Computed values

CaCuRuSi2 (I-4m2) / PBEsol / cell volume V (Z = 2) 160.1 Å³
Sb2Te2O11 (C2/c) / r2SCAN / cell volume V 690.0 Å³ / number of formula units Z 4
Mg6PtAg (I4/mmm) / PET-OMat-S (machine-learned potential) / cell volume V (16 atoms) 312.1 Å³ / volume per atom 19.51 Å³
C3 Nb4 Sn1 (P6₃/mmc) / r2SCAN / cell volume V 216.3 Å³ / number of formula units Z 2
β-indium monoselenide (P6₃/mmc) / PBE+D3 / cell volume V (8 atoms) 242.6 Å³
MgAg4Sn (Cmmm) / r2SCAN / cell volume V 223.1 Å³ / number of formula units Z 2 / volume per atom 18.59 Å³
Cr12BP3 (P1) / r2SCAN / cell volume V 197.3 Å³ / number of formula units Z 1 / volume per atom 12.33 Å³
Lu2Si2O7 (C2/m) / PET-OMat-S (machine-learned potential) / cell volume V (22 atoms) 279.2 Å³
Os1 Rh1 Sc2 (Fm3̄m) / r2SCAN / cell volume V 263.2 Å³ / number of atoms in the cell 16
Sc5Ru4Rh (P4/mmm) / r2SCAN / cell volume V 163.2 Å³ / number of atoms in the cell 10 / volume per atom 16.32 Å³
VO₂F (vanadium dioxyfluoride) (Cc) / r2SCAN / cell volume V (Z = 4) 196.8 Å³
Nb3In (P4/mmm) / r2SCAN / cell volume V (4 atoms) 75.40 Å³
Ge1 Na2 S3 Te1 Zn1 (Cm) / optPBE-vdW / cell volume V 396.4 Å³ / number of formula units Z 2 / volume per atom 24.77 Å³
La2PBr2 (P-3m1) / vdW-DF3-opt2 / cell volume V 154.8 Å³ / number of formula units Z 1 / volume per atom 30.95 Å³
Pd1 S2 Ta1 (P6̄m2) / AM05 / cell volume V (4 atoms) 68.79 Å³
OF2 (Imm2) / r²SCAN+rVV10 / cell volume V (6 atoms) 83.64 Å³
Cu4 Er1 In1 (F4̄3m) / r2SCAN / cell volume V 364.9 Å³ / number of atoms in the cell 24
S1 Se3 Zr2 (P3m1) / GFN1-xTB (tight binding) (remark: doubtful: it relaxed to a cell whose proportions differ from the given one's by over 8%) / cell volume V 142.3 Å³ / number of formula units Z 1 / volume per atom 23.71 Å³
Cu1 La1 Pt1 Sn2 (P4/nmm) / r2SCAN / cell volume V (10 atoms) 221.6 Å³
In1 Ni2 Sb1 Ti1 Zr1 (Fdd2) / HSE06 / cell volume V 861.3 Å³ / number of formula units Z 8
CsMnI3 (P63/mmc) / MACE-MPA-0 (machine-learned potential) / cell volume V (10 atoms) 428.3 Å³
Pt2 Se6 Te1 (P3̄1m) / AM05 / cell volume V 197.2 Å³ / number of atoms in the cell 9
Ac1 La1 Se1 Te3 Tl2 (P1) / HSE06 / cell volume V (16 atoms) 611.3 Å³ / volume per atom 38.21 Å³
Er3 Ga8 Rh3 (Immm) / r2SCAN / cell volume V (Z = 2) 490.3 Å³
Bi1 Cu1 S2 (R3̄m) / r2SCAN / cell volume V (hexagonal axes, Z = 3) 325.9 Å³
As7 Co3 Cu9 Y2 (P6̄) / PBE / cell volume V 313.3 Å³ / number of formula units Z 1
LaAlSe2 (P21/m) / LDA / cell volume V (8 atoms) 185.1 Å³
Al2 Li1 Ni1 (Fm3̄m) / MS0 / cell volume V (Z = 4) 198.7 Å³
Mg6 S1 Se1 Te4 (P3) / SevenNet-l3i5 (machine-learned potential) / cell volume V (Z = 1) 373.3 Å³
Mo5 W2 (I4/mmm) / HSE12s / cell volume V (14 atoms) 216.3 Å³
Ga1 Mg1 P1 (P4/nmm) / PBEsol+D3(BJ) / cell volume V 110.3 Å³ / number of formula units Z 2
Ru5Ge2Si3 (P4/mmm) / r²SCAN+rVV10 / cell volume V (10 atoms) 127.9 Å³ / volume per atom 12.79 Å³